Mg3In2Ga4 (C2/c) by DFT (r2SCAN) → electron occupation of the 4p subshell per gallium atom 2.4, E_F-referenced center of mass of the occupied Ga 4p partial DOS -3.41 eV